Simulation summary

Q: What does DFT (r2SCAN) give for ScCoIn2 (Cmcm)?
A: The net magnetic moment is 0.00 μB/formula unit.

Task: estimate the DFT (r2SCAN) result for CdCuMnO4 (Cmcm, #63) (remark: another spin order may be lower).
Answer: total magnetic moment 2.00 μB/formula unit

Task: estimate the DFT (r2SCAN) result for EuIr2Ga2 (I4/mmm, #139).
Answer: total spin moment per formula unit 7.06 μB

Task: estimate the DFT (PBE) result for TiVFe2 (P4/mmm, #123) (remark: another spin order may be lower).
Answer: magnetic moment per formula unit 0.66 μB